Task: estimate the the study of adsorption in HSE06 (starting from r2SCAN's structures) result for the (201̄) surface plane of Sc₂CoSi₂ [#12].
Answer: HSE06 ΔE_ads(H) -0.353 eV, ΔE_ads(CO) at the HSE06 level -1.71 eV and difference in adsorption energy (H minus CO) at the HSE06 level 1.35 eV

Task: estimate the Boltzmann equation in r2SCAN result for Cd₄GeTeS₅ [#9] (temperature: 300).
Answer: mean κ_lat at room temperature obtained by solving the phonon Boltzmann equation with r2SCAN force constants 1.68 W/m·K, worst-direction phonon thermal conductivity kph at room temperature (Boltzmann transport, r2SCAN) 1.48 W/m·K, ratio of largest to smallest principal lattice thermal conductivity at room temperature from the phonon Boltzmann equation at the r²SCAN level 1.28, mean relative phonon linewidth at room temperature (r2SCAN) 2.6 % and proportion of the phonon thermal conductivity due to interband tunnelling at room temperature in r2SCAN 6.00 %

Task: estimate the DFT (PBEsol) result for Lu₂GaTe [#166].
Answer: elastic modulus C13 52.96 GPa, elastic modulus C33 112.5 GPa, elastic modulus C44 61.61 GPa, unscreened plasma energy averaged over polarisation directions 3.643 eV, in-plane Drude plasma frequency 4.120 eV and free-carrier plasma energy in the c direction 2.425 eV

Q: What does r2SCAN+rVV10 give for ScIn₂Se₄ [#166]?
A: The shear modulus is 8.0 GPa, the tensile modulus is 22.2 GPa, the Poisson ratio is 0.40, the mass density is 5.12 g cm⁻³, the modulus of hydrostatic compression is 35.2 GPa and the universal anisotropy index A^U is 13.

Task: estimate the r2SCAN meta-GGA result for LiNpTiS₄ [#74].
Answer: plasma energy 1.14 eV, root-mean-square Fermi velocity 2.08 ×10⁵ m/s, ρ0 × λ 82.0 ×10⁻¹⁶ Ω m², lowest plasma frequency ωp 0.57 eV, maximum Drude plasma frequency 1.42 eV and ρλ along the most favorable axis 60.4 ×10⁻¹⁶ Ω m²

Task: estimate the HSE06 hybrid DFT result for MgTaAu₂ [#123] (cell parameters taken from MgTaIr₂).
Answer: N(E) within ~0.2 eV of EF 0.467 states/eV per atom and mean Fermi speed 7.468 10⁵ m/s

Task: estimate the r2SCAN meta-GGA result for the (011) surface of Pb3In2Te3I2 [Cmcm].
Answer: γ_surf 0.12 J m-2

Task: estimate the r2SCAN meta-GGA result for CdInCrS₄ [#74].
Answer: m*h,b 0.62 m0, effective hole mass along the crystallographic c axis 4.2 m0 and hole effective mass along a 5.0 m0

Q: What does HSE06 hybrid DFT give for KSr2IO6 [P21/c]?
A: The calculated Eg^dir is 4.89 eV, the calculated Eg^SOC is 4.69 eV and the calculated smallest same-k valence-to-conduction gap with SOC is 4.90 eV.

Task: estimate the r2SCAN+rVV10 result for La4GeSbSe2 [P2/m].
Answer: calculated electronic band gap 0.00 eV

Task: estimate the r2SCAN with HSE06 band edges result for interstitial H in In3PO4 [P63].
Answer: (+/-) level relative to the valence band maximum 0.52 eV and (+/-) level's depth below the conduction band minimum 0.66 eV

Task: estimate the LAK result for PbSnTe₂ [#123].
Answer: cell volume per atom 36.3 Å³/atom

Q: What does PET-OMAD-S+D3(BJ) (machine-learned potential) give for YLuO₃ [#62] (+4.5% (001) biaxial strain, out-of-plane dimension fixed)?
A: The strain energy per atom is 48.37 meV/atom and the average in-plane stress (tensile positive) is 11.77 GPa.

Task: estimate the r2SCAN meta-GGA result for CdAuO2 [P-1].
Answer: r²SCAN bandgap excluding SOC 1.17 eV

Q: What does r2SCAN+rVV10 give for the (011̄8) surface plane of Ge₃Te₄ [#166]?
A: The γ_surf is 0.35 J m-2.

Q: What does r2SCAN meta-GGA give for ScCu₃Zn₉ [#12]?
A: The electric field gradient (EFG) Vzz at scandium nuclei is 0.73 ×10²¹ V/m², the quadrupole asymmetry parameter for scandium is 0.55, the abs(CQ) for Sc is 3.88 MHz and the highest ν_NQR(Sc) is 0.807 MHz.